| Formula | Space group | Case | Functional | Remark | Result |
|---|---|---|---|---|---|
| Hf2TlC MAX phase | - | holes | HSE06 with spin–orbit coupling | - | 600 K Seebeck coefficient when doped to 1e+21 carriers per cubic centimeter 9 μV/K |
| AlN | F-43m | N migration by the vacancy mechanism, charge: -3, path: the easiest | r²SCAN on a learned potential's paths | - | E_m 3.06 eV |
| La(SH)2Cl | P2_1/m, no. 11 | (100) face | r²SCAN+rVV10 | about 0.4 eV less on a face of like energy | depth of the conduction band minimum below the vacuum level in semilocal DFT 3.42 eV; surface ionisation potential from a semi-local functional 6.41 eV |
| MgPtPd4 | Cmmm | (100) surface, 7.8 Å film | HSE06 | - | density of states within about 0.2 eV of the Fermi energy 0.652 states/eV per atom |
| CsRbTl2Te4 | I422, no. 97 | - | r²SCAN+rVV10 | - | G-modulus 11 GPa; elastic modulus (E) 27 GPa |
| Y6MgIn | P4/mmm, no. 123 | - | r2SCAN | - | G-modulus 24.9 GPa; elastic modulus (E) 62.7 GPa; Poisson's ratio (μ) 0.26; mass density 4.67 g/cm^3; bulk modulus 43.2 GPa; universal anisotropy 0.36 |
| Re5Ag3 | Cmm2, no. 35 | keeping the Nb5Ag3 lattice | vdW-DF2 | - | density of states within about 0.2 eV of the Fermi energy 1.027 states/eV per atom |
| Pt2GaSn | P-6m2, no. 187 | - | r2SCAN | - | formation enthalpy -0.62 eV/atom |
| Y3Ni2 | Cmmm, no. 65 | - | r2SCAN | - | mean net atomic charge of Y from Bader analysis 1.04 e; mean net atomic charge of Ni from Bader analysis -1.55 e |
| Ba2HfO4 | Pbam, no. 55 | electron carriers | HSE06 with spin–orbit coupling | - | 300 K Seebeck coefficient when doped to 1e+18 carriers per cubic centimeter -436 μV/K; 300 K Seebeck coefficient when doped to 1e+19 carriers per cubic centimeter -243 μV/K; 300 K Seebeck coefficient when doped to 1e+20 carriers per cubic centimeter -86 μV/K; 300 K Seebeck coefficient when doped to 1e+21 carriers per cubic centimeter -23 μV/K |
| LiTlZnTe2 | C2/m, no. 12 | - | r²SCAN+rVV10 | - | centre of gravity of the occupied Te 5s states with respect to the top of the valence band -10.67 eV; electron occupation of the 5p subshell per tellurium atom 4.9; centre of gravity of the occupied Te 5p states with respect to the top of the valence band -1.93 eV |
| BaLaAgTe2S | Cmcm, no. 63 | - | r²SCAN+rVV10 | - | density of states effective mass for electrons 0.58 m_e; conduction band effective density of states N_c at 300 K 1.1e+19 cm⁻³; splitting between the lowest and second-lowest conduction bands 0.38 eV; hole effective mass 0.84 m_e; hole density-of-states effective mass 1.5 m_e; effective density of states in the valence band at 300 K 4.4e+19 cm⁻³ |
| HfZrMo2Ge2 | I4mm, no. 107 | - | HISS | - | mean atomic volume 17.3 Å³/atom |
| W2RhPt | Pmm2, no. 25 | - | r2SCAN | - | elastic constant C44 172 GPa; elastic constant C55 140 GPa; elastic constant C66 149 GPa |
| Ag2Ta4O11 | R-3c, no. 167 | - | r²SCAN shifted to the HSE06 gap | - | real part of the refractive index at 589 nm with the electric field perpendicular to c 2.24; refractive index for 589 nm light polarised parallel to the c-axis 2.34 |
| La4Ni2Zn3 | P2/m, no. 10 | (001) face, top layer La, then La and Ni and, on the other side, top layer Zn, then Zn | r2SCAN | - | mean surface energy γ 0.93 J/m²; azimuthally averaged mean surface stress (tensile > 0) -0.1 N/m |
| Li2BiSbSe4 | C2, no. 5 | - | r²SCAN+rVV10 | - | mass density 5.74 g/cm^3; E_compound − E_competing phases 11 meV/atom; E_coh 3.18 eV/atom |
| SrMgPd2Ga | I-4m2, no. 119 | - | r2SCAN | - | unscreened Drude plasma energy 5.27 eV; smallest eigenvalue of the unscreened plasma frequency tensor 4.48 eV; lowest-energy plasmon 9.10 eV; −ε_1/ε_2 at 633 nm 1.4; solar absorptance α_s (opaque) 30 %; visible light transmittance of a 10 nm film 42 % |
| In3GaTe2SeS | Cm, no. 8 | - | r²SCAN+D3(BJ) | - | mass density 5.158 g/cm^3; average nearest-neighbor distance 2.596 Å; lattice parameter along the a axis 17.90 Å; unit-cell edge length b 4.061 Å; lattice constant c 7.022 Å; ∠(a, c) of the conventional cell 100.1 ° |
| cubic Sc2O3 | Ia-3 | F on O's site next to a vacancy of Sc | PBE0 | the host may rearrange around F_O–v_Sc(+2); the host may rearrange around F_O–v_Sc(+1) | E(2+/+) - E_VBM 1.04 eV |
| K2AgMnBr5 | Cmc2_1, no. 36 | - | r²SCAN+U+rVV10 | - | m_e* 0.42 m_e |
| a-Al0.31Ge0.31Ti0.31Si0.07O1.845 | - | - | r²SCAN+rVV10 | a learned potential made the glass | ρ 3.680 g/cm^3; elastic modulus (E) 99.868 GPa; average number of nearest neighbors per cation 4.637; mean bond distance 1.825 Å; energy of formation -2.713 eV/atom |
| W2RhPt6 | C2/m, no. 12 | - | r2SCAN | - | mean net atomic charge of W from Bader analysis 1.15 e; mean net atomic charge of Rh from Bader analysis -0.20 e; mean net atomic charge of Pt from Bader analysis -0.35 e |
| calcite-type VBO3 | - | start: r²SCAN | G0W0@r²SCAN | - | energy separation between spin-up and spin-down conduction band edges from one-shot GW on r2SCAN 1.33 eV; valence band edge spin splitting (G0W0 on r2SCAN) 2.98 eV |